At the r2SCAN+rVV10 with HSE06 band edges level, monolayer PbI2 on Ta2Se (remark: this method failed a lab check: a barrier's change between two contacts, against spectra) shows a p-SBH of 2.93 eV.
At the r2SCAN level, La3Au4Ge4 (Immm) shows a N(E_F) with SOC of 0.28 per eV per atom.
At the r2SCAN+U level, Na₄Cu₃FeO₈ (sodium copper iron oxide) (#166) shows a formation energy of -1.3 eV atom⁻¹.
At the r2SCAN level, La₂Pt₃Ge (lanthanum platinum germanide) (#69) shows an average net Bader charge per La atom of 1.70 e, an average net Bader charge per Pt atom of -1.08 e and an average net Bader charge per Ge atom of -0.16 e.
At the r2SCAN+rVV10 level, La₃Pd₂Sb₄ (lanthanum palladium antimonide) (#12) shows a V_zz at the Pd nucleus of 3.03 ×10²¹ V/m², an asymmetry parameter η of the Pd EFG tensor of 0.12, an unsigned quadrupole coupling constant (QCC) of Pd of 48.3 MHz and a highest zero-field quadrupole resonance frequency of the Pd nuclei of 14.5 MHz.
According to r2SCAN, Nd8PoO3(AsO4)7F (P1) has a formation energy of -2.5 eV atom⁻¹.
At the r2SCAN level, Ba₂PtF₆ (barium platinum fluoride) (#64) shows an elastic modulus c11 of 88.7 GPa, an elastic modulus c12 of 49.6 GPa, an elastic modulus c13 of 49.4 GPa, an elastic modulus c22 of 73.5 GPa, an elastic modulus c23 of 56.3 GPa and an elastic modulus c33 of 73.7 GPa.
At the r2SCAN level, intermetallic Co₂Ru₅ (#8) shows a volume of 13 Å³/atom.
According to r2SCAN+SOC, tin(II) telluride (#166) (in the unit cell of PtTe) has an average DOS within approximately ±0.2 eV of the Fermi level of 0.182 states/eV per atom and a mean Fermi velocity ⟨v_F⟩ of 7.408 10⁵ m/s.
According to r2SCAN + SOC, hole-type charge carriers in wolframite-type indium vanadate (#13) has a Seebeck coefficient at 600 K and a carrier concentration of 1e+18 cm⁻³ of 740 μV K⁻¹, a Seebeck coefficient at 600 K and a carrier concentration of 1e+19 cm⁻³ of 542 μV K⁻¹, a Seebeck coefficient at 600 K and a carrier concentration of 1e+20 cm⁻³ of 347 μV K⁻¹ and a Seebeck coefficient at 600 K and a carrier concentration of 1e+21 cm⁻³ of 169 μV K⁻¹.
At the r2SCAN level, NaScS₂ (sodium scandium sulfide) (#166) shows a formation energy of -2.0 eV atom⁻¹.
According to r2SCAN + SOC, conduction electrons in cubic perovskite BZO has a Seebeck coefficient at 300 K and a carrier concentration of 1e+18 cm⁻³ of -522 μV K⁻¹, a Seebeck coefficient at 300 K and a carrier concentration of 1e+19 cm⁻³ of -328 μV K⁻¹, a Seebeck coefficient at 300 K and a carrier concentration of 1e+20 cm⁻³ of -157 μV K⁻¹ and a Seebeck coefficient at 300 K and a carrier concentration of 1e+21 cm⁻³ of -50 μV K⁻¹.
According to r2SCAN, intermetallic Cu₂Au₂Ga (#36) has a R at λ = 450 nm of 60 %, a R at λ = 550 nm of 64 %, a R at λ = 633 nm of 67 % and a R at λ = 650 nm of 68 %.
At the r2SCAN level, intermetallic Ba₃Pt₈Sn (#160) shows a Ba 5p orbital occupancy per atom of 5.9, an E_F-referenced center of mass of the occupied Ba 5p partial DOS of -13.29 eV, a Pt 5d orbital occupancy per atom of 9.1, an E_F-referenced center of mass of the occupied Pt 5d partial DOS of -3.02 eV, a Sn 5s orbital occupancy per atom of 1.7 and an E_F-referenced center of mass of the occupied Sn 5s partial DOS of -7.07 eV.
At the r2SCAN level, VMn₂GaO₆ (vanadium manganese gallium oxide) (#146) (-0.8% (0001) biaxial strain) shows an average DOS within approximately ±0.2 eV of the Fermi level of 0.235 states/eV per atom, a spin polarization ratio near the Fermi energy of 100 %, a largest local magnetic moment (spin contribution) of 4.129 μ_B, an elastic strain energy of 1.635 meV per atom and an average in-plane normal stress (+ tensile, − compressive) of -3.068 GPa.
According to r2SCAN+U+rVV10, chalcophanite (ZnMn₃O₇·3H₂O) has an energy separation between the spin-up and spin-down valence band maxima of 0.42 eV and an opposite-spin conduction band edge above the CBM of 0.40 eV.
According to r2SCAN, intermetallic BaYIn (#129) has an electronic DOS at the Fermi energy of 0.23 per eV per atom.
According to r2SCAN, Sr3UZr2N6 (C2/m) (at 600 K) has a median heat-carrier MFP of 19 nm, a median heat-carrier speed of 3.2 km/s and a median τ of heat-carrying phonons of 5.4 ps.
At the r2SCAN + SOC level, hole-type charge carriers in pseudowollastonite-type strontium germanate shows a largest ratio of power factor to scattering time at 300 K of 9.0 ×10¹⁰ W/(m K² s).
At the r2SCAN level, intermetallic VPdPt₂ (#123) shows an average DOS within approximately ±0.4 eV of the Fermi level of 0.901 states/eV per atom, a spin polarization ratio near the Fermi energy of 59.89 %, a maximum zone-centre vibrational frequency of the computational cell of 231.5 cm-1, a largest local magnetic moment (spin contribution) of 1.717 μ_B and a mixing energy relative to VPt₃ and VPd₃ in the Pm3̄m structure of -19.68 meV per atom.
At the r2SCAN+U level, MnCr₃(PO₄)₄ (#6) shows an elastic modulus c44 of 68.7 GPa, an elastic modulus c55 of 63.5 GPa, an elastic modulus c66 of 48.5 GPa, an elastic modulus c15 of 0.8 GPa, an elastic modulus c25 of 0.6 GPa and an elastic modulus c35 of 2.2 GPa.
According to r2SCAN, Fe₆CoGe (iron cobalt germanide) (#123) has an elastic modulus c11 of 286 GPa, an elastic modulus c12 of 33.3 GPa, an elastic modulus c13 of 155 GPa, an elastic modulus c33 of 212 GPa, an elastic modulus c44 of 121 GPa and an elastic modulus c66 of 38.9 GPa.
At the r2SCAN level, intermetallic TaMoRhPt (#47) shows an elastic modulus c44 of 178 GPa, an elastic modulus c55 of 181 GPa and an elastic modulus c66 of 228 GPa.
At the r2SCAN level, Eu₂O₂(CO₃) (#63) shows an energy separation between the spin-up and spin-down valence band maxima of 0.78 eV and an opposite-spin conduction band edge above the CBM of 3.92 eV.